{"compound": "BaCu2V2O8", "space_group": "I-42d", "system": "at 600 K", "method": "r²SCAN", "lattice thermal conductivity κL of an individual 100 nm crystallite along the a axis [W/m·K]": 0.97, "b-axis κph within one 100 nm crystallite [W/m·K]": 0.97, "intragrain lattice thermal conductivity along c for a grain size of 100 nm [W/m·K]": 1.7}
{"compound": "Hf2ZrNi4Bi4", "space_group": "I-42m", "system": "at 300 K", "method": "r²SCAN", "lattice thermal conductivity κL of an individual 100 nm crystallite along the a axis [W/m·K]": 3.9, "b-axis κph within one 100 nm crystallite [W/m·K]": 3.9, "intragrain lattice thermal conductivity along c for a grain size of 100 nm [W/m·K]": 3.6}
{"compound": "TmCuB5O10", "space_group": "Ibam", "system": "T/K = 300", "method": "r²SCAN", "lattice thermal conductivity κL of an individual 100 nm crystallite along the a axis [W/m·K]": 2.3, "b-axis κph within one 100 nm crystallite [W/m·K]": 4.0, "intragrain lattice thermal conductivity along c for a grain size of 100 nm [W/m·K]": 6.8}
{"compound": "Dy3NiAlS7", "space_group": "P6_3", "system": "T/K = 600", "method": "r²SCAN", "lattice thermal conductivity κL of an individual 100 nm crystallite along the a axis [W/m·K]": 0.73, "b-axis κph within one 100 nm crystallite [W/m·K]": 0.73, "intragrain lattice thermal conductivity along c for a grain size of 100 nm [W/m·K]": 1.0}
{"compound": "Ba2FeO3F", "space_group": "P4/nmm", "system": "T/K = 600", "method": "r2SCAN+U", "lattice thermal conductivity κL of an individual 100 nm crystallite along the a axis [W/m·K]": 2.3, "b-axis κph within one 100 nm crystallite [W/m·K]": 2.3, "intragrain lattice thermal conductivity along c for a grain size of 100 nm [W/m·K]": 0.93}
{"compound": "AgCu2TaSe4", "space_group": "P-42m", "system": "T/K = 600", "method": "r2SCAN+rVV10", "lattice thermal conductivity κL of an individual 100 nm crystallite along the a axis [W/m·K]": 1.3, "b-axis κph within one 100 nm crystallite [W/m·K]": 1.3, "intragrain lattice thermal conductivity along c for a grain size of 100 nm [W/m·K]": 0.85}
{"compound": "La4N2Te3", "space_group": "C2/m", "system": "at 600 K", "method": "r2SCAN+rVV10", "lattice thermal conductivity κL of an individual 100 nm crystallite along the a axis [W/m·K]": 0.52, "b-axis κph within one 100 nm crystallite [W/m·K]": 1.5, "intragrain lattice thermal conductivity along c for a grain size of 100 nm [W/m·K]": 0.64}
{"compound": "Mg2ZnAs2", "space_group": "P3m1", "system": "T/K = 300", "method": "r²SCAN", "lattice thermal conductivity κL of an individual 100 nm crystallite along the a axis [W/m·K]": 1.7, "b-axis κph within one 100 nm crystallite [W/m·K]": 1.7, "intragrain lattice thermal conductivity along c for a grain size of 100 nm [W/m·K]": 1.0}
{"compound": "Mg2ZnMnO4", "space_group": "I-42m", "system": "T/K = 600", "method": "r2SCAN+U", "lattice thermal conductivity κL of an individual 100 nm crystallite along the a axis [W/m·K]": 13, "b-axis κph within one 100 nm crystallite [W/m·K]": 13, "intragrain lattice thermal conductivity along c for a grain size of 100 nm [W/m·K]": 8.0}
{"compound": "MgSn(AsO4)2", "space_group": "C2/m", "system": "T/K = 300", "method": "r²SCAN", "lattice thermal conductivity κL of an individual 100 nm crystallite along the a axis [W/m·K]": 5.0, "b-axis κph within one 100 nm crystallite [W/m·K]": 8.0, "intragrain lattice thermal conductivity along c for a grain size of 100 nm [W/m·K]": 4.5}
{"compound": "LiGaW2O8", "space_group": "P2/c", "system": "at 300 K", "method": "r²SCAN", "lattice thermal conductivity κL of an individual 100 nm crystallite along the a axis [W/m·K]": 1.4, "b-axis κph within one 100 nm crystallite [W/m·K]": 2.3, "intragrain lattice thermal conductivity along c for a grain size of 100 nm [W/m·K]": 4.5}
{"compound": "SnGe2As3", "space_group": "C2/m", "system": "T/K = 300", "method": "r2SCAN+rVV10", "lattice thermal conductivity κL of an individual 100 nm crystallite along the a axis [W/m·K]": 1.8, "b-axis κph within one 100 nm crystallite [W/m·K]": 11, "intragrain lattice thermal conductivity along c for a grain size of 100 nm [W/m·K]": 2.4}
{"compound": "type-IV clathrate Si", "system": "T/K = 300", "method": "r²SCAN", "lattice thermal conductivity κL of an individual 100 nm crystallite along the a axis [W/m·K]": 9.6, "b-axis κph within one 100 nm crystallite [W/m·K]": 9.6, "intragrain lattice thermal conductivity along c for a grain size of 100 nm [W/m·K]": 10}
{"compound": "TiAl3-type Pd3In", "space_group": "I4/mmm", "system": "T/K = 600", "method": "r²SCAN", "remark": "metallic, and in good metals electrons carry most of the heat; by r2SCAN, their part is 170 W/(m K) at 300 K; the lattice part leaves out scattering by electrons, so may be too high", "lattice thermal conductivity κL of an individual 100 nm crystallite along the a axis [W/m·K]": 2.4, "b-axis κph within one 100 nm crystallite [W/m·K]": 2.4, "intragrain lattice thermal conductivity along c for a grain size of 100 nm [W/m·K]": 3.2}
{"compound": "YCuZnP2", "space_group": "P3m1", "system": "T/K = 600", "method": "r²SCAN", "lattice thermal conductivity κL of an individual 100 nm crystallite along the a axis [W/m·K]": 2.4, "b-axis κph within one 100 nm crystallite [W/m·K]": 2.4, "intragrain lattice thermal conductivity along c for a grain size of 100 nm [W/m·K]": 1.1}
{"compound": "Cr2(PO4)(P2O7)", "space_group": "C2/c", "system": "T/K = 600", "method": "r2SCAN+U", "lattice thermal conductivity κL of an individual 100 nm crystallite along the a axis [W/m·K]": 2.0, "b-axis κph within one 100 nm crystallite [W/m·K]": 2.0, "intragrain lattice thermal conductivity along c for a grain size of 100 nm [W/m·K]": 2.7}